* Nb5N4 in P321: r²SCAN net magnetic moment 0.00 μB/formula unit
* Ti<sub>2</sub>YSi<sub>2</sub> in P-3m1: r²SCAN (remark: another spin order may be lower) net magnetic moment 2.27 μB/formula unit
* TaZr<sub>2</sub>Co<sub>2</sub>N<sub>5</sub> in P1: r²SCAN+rVV10 net magnetic moment 0.00 μB/formula unit
* AlPtCr in P6<sub>3</sub>/mmc: vdW-DF-cx (remark: not the ground state) net magnetic moment 3.20 μB/formula unit
* MoMgLa<sub>2</sub>O<sub>6</sub> in R-3: GGA-PBE (remark: another spin order may be lower) net magnetic moment 2.0 μB/formula unit
* V<sub>4</sub>Ti<sub>2</sub>CN<sub>5</sub> in P3m1: r²SCAN (remark: another spin order may be lower) net magnetic moment 2.16 μB/formula unit
* PTe3 in R-3m: r²SCAN+rVV10 net magnetic moment 0.00 μB/formula unit
* Gd<sub>2</sub>SBr<sub>2</sub> in R-3m: r²SCAN+rVV10 net magnetic moment 0.00 μB/formula unit